Calculated properties

r2SCAN gives CoAuGa₂Al₂ in R-3m, No. 166 a volume of the unit cell (hexagonal axes) of 299.2 Å³, a number of formula units Z of 3 and a volume per atom of 16.62 Å³. r2SCAN predicts that Na₅BrCl₄ in I4/mmm, No. 139 has a unit cell volume of 459.0 Å³, a number of formula units Z of 2 and a volume per atom of 22.95 Å³. r2SCAN gives gallium monoxide (GaO) in Pnnm, No. 58 a volume of the unit cell (8 atoms) of 118.7 Å³. LDA gives Pd₂AgAu in P2/m, No. 10 a unit cell volume (4 atoms) of 60.74 Å³. r²SCAN+U gives Pb₂PtPuO₆ in C2/m, No. 12 a unit cell volume of 310.2 Å³ and a number of atoms in the cell of 20. r2SCAN predicts that LiMgB3 in R-3m has a unit cell volume (hexagonal axes, 30 atoms) of 317.1 Å³. TPSSh predicts that ScInS₂ in R3m, No. 160 has a cell volume (hexagonal axes, 12 atoms) of 269.3 Å³. PET-OMat-S (machine-learned potential) gives CaPt₂AlSi in P4/nmm, No. 129 a cell volume V of 182.2 Å³ and a number of atoms in the cell of 10. PBE gives Li₂Cu₂HfSe₄ in P-42m, No. 111 a unit cell volume of 209.4 Å³, a number of atoms in the cell of 9 and a volume per atom of 23.27 Å³. SCAN gives LiHfRhSn in F-43m, No. 216 a unit-cell volume of 257.6 Å³ and a number of formula units Z of 4. HSE06 gives PbGeTeO₆ in P312, No. 149 a volume of the unit cell (9 atoms) of 123.5 Å³ and a volume per atom of 13.72 Å³. PBEsol gives BaAg₂SiSe₂Te₂ in Fmm2, No. 42 a conventional cell volume of 893.2 Å³, a number of atoms in the cell of 32 and a volume per atom of 27.91 Å³.